First-principles data

MgIn4Ga4 [I4/mmm] by DFT-r2SCAN -> nearest neighbours (Ga–Ga) 2.89 Å, nearest neighbours (In–Ga) 3.08 Å, nearest neighbours (Mg–In) 3.18 Å
Sr2CoH5 [I4mm] by DFT-r2SCAN -> nearest neighbours (Co–H) 1.57 Å, nearest neighbours (Sr–H) 2.61 Å
rhombohedral BaCaBi₄O₈ [R3m, no. 160] by DFT-r2SCAN -> nearest neighbours (Bi–O) 2.18 Å, nearest neighbours (Ca–O) 2.37 Å, nearest neighbours (Ba–O) 2.55 Å
ScRu2Ge [P4/mmm] by DFT-r2SCAN -> nearest neighbours (Ru–Ge) 2.67 Å, nearest neighbours (Sc–Ru) 2.67 Å
monoclinic Ba₂RhOF₆ [Cc, no. 9] by DFT-r2SCAN -> nearest neighbours (Rh–O) 1.88 Å, nearest neighbours (Rh–F) 1.96 Å, nearest neighbours (Ba–F) 2.60 Å
CoNi5Zn4 [P4/mmm] by DFT-r2SCAN -> nearest neighbours (Co–Ni) 2.44 Å, nearest neighbours (Ni–Zn) 2.49 Å
orthorhombic AgZrSnS₄ [Imma, no. 74] by DFT-r2SCAN -> nearest neighbours (Ag–S) 2.53 Å, nearest neighbours (Zr–S) 2.56 Å, nearest neighbours (Sn–S) 2.67 Å
trigonal KPaTeO₆ [P3̄1c, no. 163] by DFT-r2SCAN -> nearest neighbours (Te–O) 1.93 Å, nearest neighbours (Pa–O) 2.20 Å, nearest neighbours (K–O) 2.77 Å
orthorhombic Y₄C₂O [Imma, no. 74] by DFT-r2SCAN -> nearest neighbours (Y–C) 2.45 Å, nearest neighbours (Y–O) 2.51 Å
trigonal TaNbCS₂ [P3m1, no. 156] by r2SCAN+rVV10 -> nearest neighbours (Ta–C) 2.22 Å, nearest neighbours (Nb–C) 2.25 Å, nearest neighbours (Ta–S) 2.48 Å, nearest neighbours (Nb–S) 2.49 Å
cubic Ba₂EuReO₆ [Fm3̄m, no. 225] by DFT-r2SCAN -> nearest neighbours (Re–O) 1.94 Å, nearest neighbours (Eu–O) 2.32 Å, nearest neighbours (Ba–O) 3.01 Å
monoclinic RbTlS₅ [Cm, no. 8] by r2SCAN+rVV10 -> nearest neighbours (S–S) 2.05 Å, nearest neighbours (Tl–S) 3.00 Å, nearest neighbours (Rb–S) 3.29 Å
rhombohedral La₆HfO₁₂ [R3̄, no. 148] by DFT-r2SCAN -> nearest neighbours (Hf–O) 2.12 Å, nearest neighbours (La–O) 2.37 Å
cubic Ti₃Cu₃C [Fd3̄m, no. 227] by DFT-r2SCAN -> nearest neighbours (Ti–C) 2.12 Å, nearest neighbours (Cu–Cu) 2.43 Å
trigonal AgMgRhCl₆ [P3̄1c, no. 163] by DFT-r2SCAN -> nearest neighbours (Rh–Cl) 2.36 Å, nearest neighbours (Mg–Cl) 2.49 Å, nearest neighbours (Ag–Cl) 2.74 Å
Sc4Nb2N3S3 [C2/c] by DFT-r2SCAN -> nearest neighbours (Sc–N) 2.20 Å, nearest neighbours (Nb–N) 2.23 Å, nearest neighbours (Nb–S) 2.59 Å
triclinic AgCuPu₂O₈ [P1̄, no. 2] by r2SCAN+U -> nearest neighbours (Pu–O) 1.87 Å, nearest neighbours (Cu–O) 1.92 Å, nearest neighbours (Ag–O) 2.03 Å
monoclinic Mn₂SnBr₆ [C2/m, no. 12] by r2SCAN+U+rVV10 -> nearest neighbours (Mn–Br) 2.69 Å, nearest neighbours (Sn–Br) 2.96 Å
monoclinic SnGe₂S₆ [C2/c, no. 15] by r2SCAN+rVV10 -> nearest neighbours (Ge–S) 2.21 Å, nearest neighbours (Sn–S) 2.41 Å
monoclinic NaBiMgSe₃ [P2₁/m, no. 11] by r2SCAN+rVV10 -> nearest neighbours (Mg–Se) 2.70 Å, nearest neighbours (Bi–Se) 2.89 Å, nearest neighbours (Na–Se) 2.93 Å
rhombohedral In₂Ga₃ [R3̄m, no. 166] by DFT-r2SCAN -> nearest neighbours (Ga–Ga) 2.69 Å, nearest neighbours (In–Ga) 2.92 Å
orthorhombic Zr₄CoC₂ [Cmcm, no. 63] by DFT-r2SCAN -> nearest neighbours (Zr–C) 2.29 Å, nearest neighbours (Zr–Co) 2.54 Å
Ti2MnCo [P4/mmm] by DFT-r2SCAN -> nearest neighbours (Ti–Co) 2.56 Å, nearest neighbours (Ti–Mn) 2.56 Å
monoclinic C₈H₁₀O₈ [P2₁/c, no. 14] by r2SCAN+rVV10 -> nearest neighbours (H–O) 0.98 Å, nearest neighbours (C–H) 1.08 Å, nearest neighbours (C–O) 1.25 Å, nearest neighbours (C–C) 1.39 Å
Sc8Pd2Pt [C2/m] by DFT-r2SCAN -> nearest neighbours (Sc–Pd) 2.62 Å, nearest neighbours (Sc–Pt) 2.75 Å
tetragonal Li₂BaSe₂ [I4/mmm, no. 139] by DFT-r2SCAN -> nearest neighbours (Li–Se) 2.56 Å, nearest neighbours (Ba–Se) 3.47 Å
orthorhombic CsMn₂O₄ [Pmmn, no. 59] by r2SCAN+U -> nearest neighbours (Mn–O) 1.91 Å, nearest neighbours (Cs–O) 2.87 Å
hexagonal AcHBr₂ [P6₃/mmc, no. 194] by r2SCAN+rVV10 -> nearest neighbours (Ac–H) 2.47 Å, nearest neighbours (Ac–Br) 3.17 Å
Ba5PtN [C2/c] by DFT-r2SCAN -> nearest neighbours (Ba–N) 2.48 Å, nearest neighbours (Ba–Pt) 3.12 Å
CaIrP [Pmc21] by DFT-r2SCAN -> nearest neighbours (Ir–P) 2.22 Å, nearest neighbours (Ca–P) 3.01 Å, nearest neighbours (Ca–Ir) 3.02 Å
monoclinic BiSnF₅ [Cm, no. 8] by DFT-r2SCAN -> nearest neighbours (Sn–F) 2.17 Å, nearest neighbours (Bi–F) 2.21 Å
HfTi2Zn3 [P-3m1] by DFT-r2SCAN -> nearest neighbours (Ti–Zn) 2.70 Å, nearest neighbours (Hf–Zn) 2.76 Å